{"compound": "Cu2NiTiO4", "space_group": "P2/c", "method": "r2SCAN+DMFT at 600 K with no U on the anions", "DMFT absorption onset (α = 5 μm⁻¹) in the insulating state [eV]": 1.9, "α_sol (200 nm film, DMFT) [%]": 45, "optical absorption coefficient α at λ = 633 nm (DMFT) [per μm]": 6.7, "R(633 nm) from DMFT [%]": 27, "computed paramagnetic bandgap Eg in the dynamical mean-field theory optics calculation [eV]": 1.5}